{"formula": "Ta7S12", "sg": "No. 12", "xc": "r²SCAN+rVV10", "states at Fermi level with spin-orbit coupling [per eV per atom]": 0.37, "cohesive energy with spin-orbit coupling [eV/atom]": 6.08}
{"formula": "ScTi", "sg": "No. 38", "xc": "DFT-r2SCAN", "nearest neighbours (Ti–Ti) [Å]": 2.86, "nearest neighbours (Sc–Ti) [Å]": 2.98}
{"formula": "Pd2InGe", "sg": "No. 11", "xc": "DFT-r2SCAN", "nearest neighbours (Pd–Ge) [Å]": 2.52, "nearest neighbours (Pd–In) [Å]": 2.80}
{"formula": "silicon", "case": "Al substitutional adjacent to a Sn substitutional", "xc": "DFT-HSE06", "net spin moment (charge -1) [μB]": 0}
{"formula": "Li2PdO2", "sg": "No. 71", "xc": "B3PW91", "calculated smallest direct gap [eV]": 3.973}
{"formula": "Ta2GaB", "sg": "No. 194", "xc": "DFT-r2SCAN", "unscreened plasma energy of free electrons [eV]": 4.04, "least unscreened plasma energy over polarisations [eV]": 3.86, "lowest plasmon [eV]": 20.58, "sunlight absorbed by an opaque piece [%]": 49, "daylight through a 10 nm film [%]": 26, "width of hyperbolic range [eV]": 0.00}
{"formula": "LaCo2Ga2B", "sg": "No. 123", "xc": "SCAN+rVV10", "density of states within about 0.2 eV of the Fermi level [states/eV per atom]": 0.415, "spin polarisation near the Fermi level [%]": 41.17, "largest spin moment on one atom [μB]": 0.912}
{"formula": "VRu2Si", "sg": "Fm-3m", "case": "at 2.5 GPa", "xc": "WC", "remark": "not the ground state", "net magnetic moment [μB/atom]": 0.2}
{"formula": "YbMnF5", "sg": "C2/c", "xc": "r²SCAN+U shifted to the HSE06 gap", "refractive index at long wavelengths": 1.88, "electronic permittivity": 3.52, "refractive index at 589 nm": 2.64, "birefringence at long wavelengths": 0.921, "birefringence at 589 nm": 2.300, "onset of direct absorption at 1 per μm [eV]": 2.32}
{"formula": "Ca3Si8P14", "sg": "No. 14", "case": "S substitutional on P, crystallographic site 4e at (0.41, 0.1, 0.29), synthesis conditions most favoring the defect", "xc": "r²SCAN with HSE06 band edges", "remark": "further charges may be stable", "formation energy with Fermi level at valence band top (charge +1) [eV]": 1.03, "formation energy with Fermi level at valence band top (charge 0) [eV]": 2.05, "formation energy with Fermi level at valence band top (charge -1) [eV]": 3.02}
{"formula": "hexagonal Zn(0001)/orthorhombic GeS(100) stack", "xc": "r²SCAN+rVV10", "remark": "this method failed a lab check: work of separation", "work of separation [J/m²]": 0.547}
{"formula": "AlV3O9", "sg": "No. 15", "xc": "DFT-r2SCAN", "electron mass (at 7° from c) [m_e]": 3.6, "electron mass (at 7° from the normal to the bc plane) [m_e]": 8.1, "electron mass (along b) [m_e]": 8.2}
{"formula": "MgGa2SiN4", "sg": "No. 121", "xc": "DFT-r2SCAN", "band edge's slope at 300 K (valence edge at a fixed lattice) [meV/K]": 0.21, "band edge's zero point shift (valence edge at a fixed lattice) [meV]": 167, "band edge's shift at 300 K (valence edge at a fixed lattice) [meV]": 199}
{"formula": "MgZr5Sb3", "sg": "P63/mcm", "case": "121Sb Mössbauer spectrum", "xc": "DFT-r2SCAN", "isomer shift against InSb (Sb) [mm/s]": 2.07, "quadrupole coupling (Sb) [mm/s]": 1.45, "field gradient Vzz (Sb) [×10²¹ V/m²]": -3.31, "field gradient's asymmetry (Sb)": 0.47}
{"formula": "Ba2HTeF", "sg": "I-4m2", "xc": "r²SCAN+rVV10", "electron density of states mass [m_e]": 0.69, "effective density of conduction states at 300 K [per cm³]": 1.4e+19, "distance to the next conduction band [eV]": 1.18, "hole mass [m_e]": 1.1, "hole density of states mass [m_e]": 13, "effective density of valence states at 300 K [per cm³]": 1.2e+21}
{"formula": "Ca2InF7", "sg": "No. 14", "xc": "r²SCAN shifted to the HSE06 gap", "onset of direct absorption at 1 per μm [eV]": 7.65, "calculated onset above band gap [eV]": 0.08, "onset of direct absorption at 10 per μm [eV]": 8.33, "direct absorption at 589 nm [per μm]": 0.00, "efficiency of an ideal solar cell 0.5 μm thick by direct absorption [%]": 0.0}
{"formula": "YRh2B2", "sg": "Fddd", "xc": "DFT-PBEsol", "elastic Debye temperature [K]": 329.2}
{"formula": "BeCuGe2As4", "sg": "No. 121", "xc": "PET-OMat-S (machine-learned potential)", "lowest optical phonon at the zone centre (negative if imaginary) [cm⁻¹]": 76.39}
{"formula": "In4Ga2Se5S", "sg": "No. 156", "xc": "MS1", "calculated widest gap near the Fermi level [eV]": 0.804, "calculated gap between filled and empty levels [eV]": 0.804}
{"formula": "potassium diselenide", "sg": "No. 189", "xc": "r²SCAN + spin-orbit coupling", "remark": "The undoped crystal's own electrons and holes change the coefficient by 10 μV/K or more up to 10¹⁹ per cm³ at 900 K, and the second set's often at heavier doping and lower temperature too. Those values, of which some even have their sign reversed, hang on the gap, and on giving electrons and holes the same relaxation time. r2SCAN usually makes a gap too narrow. HSE06 gives these bands a gap of 1.54 eV", "undoped carriers of each sign (600 K) [per cm³]": 1.8e+16, "undoped carriers of each sign (900 K) [per cm³]": 7.7e+17}
{"formula": "Zr3AlC", "sg": "No. 221", "case": "ε_biax = +0.5% in the (001) plane", "xc": "PET-OMat-S (machine-learned potential)", "volume [Å³/atom]": 19}
{"formula": "calcium triphosphide", "sg": "No. 12", "xc": "DFT-r2SCAN", "gap slope with pressure [meV/GPa]": -35.4, "calculated gap slope with log volume [eV]": 1.97, "calculated least direct gap slope with log volume [eV]": 2.66, "hydrostatic bulk modulus [GPa]": 55.6}
{"formula": "AuCuIn2Se4", "sg": "No. 82", "xc": "DFT-HSE06", "formation energy [eV/atom]": -0.5}
{"formula": "CuGeF6", "sg": "No. 147", "xc": "DFT-r2SCAN", "remark": "doubtful", "volume [Å³/atom]": 12}